With r²SCAN with HSE06's shift, we obtain for non-crystalline Hf0.61Si0.23Al0.16O1.92 (remark: a learned potential made the glass) a calculated optical gap E_opt from Tauc extrapolation of 5.796 eV and a refractive index n at λ = 633 nm of 1.906.

Calculations on D019 WCo3 (space group P63/mmc) ((0001) plane strained biaxially by +1.2%) with HSE06 hybrid DFT yield an average DOS within approximately ±0.2 eV of the Fermi level of 0.331 states/eV per atom, a degree of spin polarisation around EF of 6.68 % and a maximum spin magnetic moment on a single atom of 1.217 μB.

With r²SCAN+rVV10, we obtain for Rb2Cu2MnTe4 (space group C2/m) an average QTAIM atomic volume of Rb of 28.7 Å^3, an average QTAIM atomic volume of Cu of 15.5 Å^3, an average QTAIM atomic volume of Mn of 12.8 Å^3 and an average QTAIM atomic volume of Te of 41.4 Å^3.

Calculations on the monoclinic MoO2(100)/ferroelectric orthorhombic HfO2(210) interface, fit 2 with r²SCAN+rVV10 (remark: this method failed a lab check: work of separation) yield a W_sep of 2.16 J/m2.

Calculations on Hf4BN3 (space group Cmcm) with r2SCAN meta-GGA yield a mass density of 13.37 g/cm³, a signed distance to the hull of all other phases (positive above) of 51 meV per atom, a cohesion energy of 7.37 eV/atom and a DOS(EF) of 0.30 per eV per atom.

Calculations on VRh3Pt2 (space group Cmmm) with r2SCAN meta-GGA yield a lightness in the CIE L*a*b* color space of 89, an a* coordinate in CIELAB color space of 1, a CIELAB b* (+ yellow, − blue) of 1 and a chroma C* of 2.

Calculations on CaPdIn2 (space group Cmcm) with r2SCAN meta-GGA yield a vibrational free energy F_vib at T = 50 K of 21 meV per atom, a vibrational free energy F_vib at T = 100 K of 15 meV per atom, a vibrational free energy F_vib at T = 200 K of -10 meV per atom, a vibrational free energy F_vib at T = 298 K of -48 meV per atom, a vibrational free energy F_vib at T = 600 K of -206 meV per atom and a vibrational free energy F_vib at T = 1000 K of -476 meV per atom.

With r2SCAN meta-GGA, we obtain for interstitial indium (In_{i}) diffusion in zinc-blende GaSb (singly positive) an E_mig for 3D diffusion of 1.41 eV.

With r²SCAN+rVV10, we obtain for K3Ac2NpSe6 (space group C2/m) an energy offset ΔE to the next same-spin valence band of 0.00 eV.

With rev-vdW-DF2, we obtain for paraelectric SbSI (space group Pnma) an elastic stiffness constant C33 of 29.7 GPa and an elastic stiffness constant C44 of 21.3 GPa.

With r2SCAN meta-GGA, we obtain for Be2Si2As3P (space group C2) (remark: signs depend on the cell's orientation) a piezoelectric strain coefficient d14 of 1.2 pC/N, a piezoelectric strain coefficient d16 of -1.8 pC/N, a piezoelectric strain coefficient d21 of -0.9 pC/N, a piezoelectric strain coefficient d22 of -0.1 pC/N, a piezoelectric strain coefficient d23 of 0.7 pC/N and a piezoelectric strain coefficient d25 of 1.5 pC/N.

With HSE06 hybrid DFT, we obtain for hexagonal diamond Sn (space group P63/mmc) (-0.5% biaxial strain in the (0001) plane) a calculated E_gap of 0.00 eV. Experimentally, unstrained Sn (α, Fd-3m) has a band gap of 0.0 eV (0 K).

Calculations on In7AlAs8 (space group F-43m) with r2SCAN meta-GGA yield a CBM shift per unit temperature at room temperature excluding lattice expansion of -0.05 meV/K, a zero-point renormalization of the conduction band minimum at fixed lattice parameters of -9 meV and an electron–phonon renormalisation of the conduction band minimum at room temperature with fixed lattice parameters of -20 meV.

With r2SCAN meta-GGA, we obtain for Sc4Cu3Ga16 (space group P4/mmm) an absorptive part of the interband relative permittivity at 3 eV of 17 and an absorptive part of the interband relative permittivity at 5 eV of 8.3.

With r2SCAN meta-GGA, we obtain for substitutional Co on the Ni site at the NiSi2(111)/Si(111) interface, type B orientation (1.95 x 10^14 cm^-2) (remark: an idealized interface; this method failed its lab check) an interstitial energy in the silicon interior with respect to the main interface site of 2.43 eV, an E(Ni site, 2nd NiSi2 atomic layer) − E(main interface site) of 0.00 eV and a relative energy (Ni site in bulk-like NiSi2 vs. main interface site) of -0.77 eV.

Calculations on the O_{P} defect in HgIn4P4S (space group R3m) (on the 3a site, fractional coordinates 0, 0, 0.05) with r²SCAN+rVV10 with HSE06 band edges yield a (1+/1−) defect level above the top of the valence band of 1.04 eV and a (1+/1−) defect level below the bottom of the conduction band of 0.13 eV.